First-principles data

According to r2SCAN+rVV10, C2/m Ga2O3(100) on Pna21 BeSiN2(100) has an interfacial work of separation of 1.76 J m-2, a minimum atom–atom distance between film and substrate of 1.69 angstrom and an interface dipole of -0.88 eV.

At the PBEsol with spin–orbit coupling level, hexagonal GaIrTi (No. 189) shows a ħω_p of 1.6 eV, an rms Fermi velocity √⟨v_F²⟩ of 0.21 ×10⁶ m/s, a D(EF) including both spins of 0.29 per eV per atom, an electron-phonon coupling strength of 0.20, an electron-phonon coupling parameter for transport of 0.21 and a λtr-weighted median phonon energy of 19 meV.